Calculated properties

r²SCAN+rVV10 run on Ag2In2Se3S [C2, no. 5] finished: C_V at 50 K = 88.0 J/(mol K), C_V at 100 K = 142.4 J/(mol K), C_V at 200 K = 180.0 J/(mol K), C_V at 298 K = 190.4 J/(mol K), C_V at 600 K = 196.8 J/(mol K), C_V at 1000 K = 198.4 J/(mol K)
r²SCAN run on Na3Ca3GaP4 [P6_3mc, no. 186] finished: C_V at 50 K = 65 J/(mol K), C_V at 100 K = 160 J/(mol K), C_V at 200 K = 233 J/(mol K), C_V at 298 K = 254 J/(mol K), C_V at 600 K = 270 J/(mol K), C_V at 1000 K = 273 J/(mol K)
r²SCAN+rVV10 run on Na2ZnBr4 [Pnma, no. 62] finished: C_V at 50 K = 82.6 J/(mol K), C_V at 100 K = 133.7 J/(mol K), C_V at 200 K = 162.4 J/(mol K), C_V at 298 K = 168.7 J/(mol K), C_V at 600 K = 172.9 J/(mol K), C_V at 1000 K = 174.3 J/(mol K)
r²SCAN run on shimazakiite-4O (Ca2B2O5) finished: C_V at 50 K = 17.1 J/(mol K), C_V at 100 K = 59.4 J/(mol K), C_V at 200 K = 113.4 J/(mol K), C_V at 298 K = 144.0 J/(mol K), C_V at 600 K = 189.9 J/(mol K), C_V at 1000 K = 209.7 J/(mol K); vs experiment: Ca2B2O5 (α): heat capacity = 148 J/(mol K) (300 K)
r²SCAN run on Cu2ZnTiS4 [I-42m, no. 121] finished: C_V at 50 K = 53.6 J/(mol K), C_V at 100 K = 105.6 J/(mol K), C_V at 200 K = 160.0 J/(mol K), C_V at 298 K = 179.2 J/(mol K), C_V at 600 K = 194.4 J/(mol K), C_V at 1000 K = 197.6 J/(mol K)
r²SCAN run on Hf2(CN2)N2 [P-3m1, no. 164] finished: C_V at 50 K = 21.7 J/(mol K), C_V at 100 K = 56.0 J/(mol K), C_V at 200 K = 95.2 J/(mol K), C_V at 298 K = 119.0 J/(mol K), C_V at 600 K = 150.5 J/(mol K), C_V at 1000 K = 163.1 J/(mol K)
r²SCAN+rVV10 run on CsCl-type RbCl finished: C_V at 50 K = 26.6 J/(mol K), C_V at 100 K = 41.4 J/(mol K), C_V at 200 K = 47.6 J/(mol K), C_V at 298 K = 48.8 J/(mol K), C_V at 600 K = 49.6 J/(mol K), C_V at 1000 K = 49.8 J/(mol K); vs experiment: RbCl (Fm-3m): heat capacity = 12.3 cal/(mol K) (298 K)
r²SCAN run on Nb4SiSe8 [R3m, no. 160] finished: C_V at 50 K = 83 J/(mol K), C_V at 100 K = 191 J/(mol K), C_V at 200 K = 276 J/(mol K), C_V at 298 K = 300 J/(mol K), C_V at 600 K = 318 J/(mol K), C_V at 1000 K = 322 J/(mol K)
r²SCAN run on x-Ca2SiO4 finished: C_V at 50 K = 18.2 J/(mol K), C_V at 100 K = 52.5 J/(mol K), C_V at 200 K = 99.4 J/(mol K), C_V at 298 K = 125.3 J/(mol K), C_V at 600 K = 157.5 J/(mol K), C_V at 1000 K = 168.0 J/(mol K); vs experiment: Ca2SiO4 (phase not stated): heat capacity = 30.69 cal/(mol K) (298 K)
r²SCAN run on CaCuP [P63/mmc] finished: C_V at 50 K = 15.3 J/(mol K), C_V at 100 K = 42.0 J/(mol K), C_V at 200 K = 62.7 J/(mol K), C_V at 298 K = 69.0 J/(mol K), C_V at 600 K = 73.2 J/(mol K), C_V at 1000 K = 74.4 J/(mol K)
r²SCAN run on Mg2VSbO6 [R3, no. 146] finished: C_V at 50 K = 11 J/(mol K), C_V at 100 K = 53 J/(mol K), C_V at 200 K = 137 J/(mol K), C_V at 298 K = 184 J/(mol K), C_V at 600 K = 229 J/(mol K), C_V at 1000 K = 242 J/(mol K)
r²SCAN+rVV10 run on Pb2CdO2Cl2 [C2/m, no. 12] finished: C_V at 50 K = 65.8 J/(mol K), C_V at 100 K = 108.5 J/(mol K), C_V at 200 K = 144.9 J/(mol K), C_V at 298 K = 158.9 J/(mol K), C_V at 600 K = 170.1 J/(mol K), C_V at 1000 K = 172.9 J/(mol K)